{"formula": "aluminum vanadate (AlVO4)", "sg": "C2/m", "case": "Ni_V", "xc": "r2SCAN with HSE06 band edges", "remark": "further charges may be stable", "(0/-1) CTL above the VBM [eV]": 1.95, "(0/-1) CTL below the CBM [eV]": 1.92, "(-1/-2) CTL above the VBM [eV]": 2.21, "(-1/-2) CTL below the CBM [eV]": 1.66}
{"formula": "NbSn2PtSe8", "sg": "P2/m", "case": "on the lattice of NbSn2PtS8", "xc": "r2SCAN+D3(BJ)", "density of states within about 0.4 eV of the Fermi energy [states/eV per atom]": 0.304}
{"formula": "BaSr2Ga2Ge2", "sg": "Immm", "xc": "DFT (r2SCAN)", "rms Fermi velocity [×10⁶ m/s]": 0.48, "ω_log [meV]": 10, "root-mean-square phonon energy ħω_2 weighted by electron–phonon coupling [meV]": 12, "EPC constant λ × second moment of the phonon energy ⟨ω²⟩ [meV²]": 62, "median phonon energy weighted by α²F(ω)/ω [meV]": 9.6, "maximum phonon energy [meV]": 29}
{"formula": "CoSc6N4", "sg": "I4/mmm", "xc": "DFT (r2SCAN)", "G-modulus [GPa]": 112, "E [GPa]": 272}
{"formula": "Ta2Nb2P3S", "sg": "P-6m2", "xc": "DFT (r2SCAN)", "G-modulus [GPa]": 127, "E [GPa]": 315}
{"formula": "V2Ta3Nb2C7", "sg": "R3m", "xc": "PET-OMAD-S (machine-learned potential)", "bulk modulus [GPa]": 292}
{"formula": "BaCd2O3", "sg": "Pmmn", "xc": "DFT (r2SCAN)", "effective mass of electrons [m_e]": 0.29}
{"formula": "KPbFe2Cl8", "sg": "P1", "xc": "r2SCAN+U+rVV10", "theoretical direct gap Eg^dir [eV]": 1.34, "theoretical band gap in the presence of spin-orbit coupling [eV]": 1.34}
{"formula": "Ba3Ti2O6", "sg": "I4/mmm", "xc": "DFT (r2SCAN)", "formation energy [eV per atom]": -3.09}
{"formula": "Fe7Ge", "sg": "P4/mmm", "xc": "DFT (r2SCAN)", "G-modulus [GPa]": 66, "E [GPa]": 173}
{"formula": "CuTl2P", "sg": "R3m", "xc": "Ziman's formula (on r2SCAN's electron-phonon coupling, with PBEsol's spin-orbit correction)", "(1/ρ)(dρ/dT) of the phonon-limited resistivity at 300 K in r2SCAN with any SOC correction [% per K]": 0.347}
{"formula": "Cd5ZnSTe5", "sg": "P3m1", "xc": "DFT (r2SCAN)", "effective mass of electrons [m_e]": 0.12}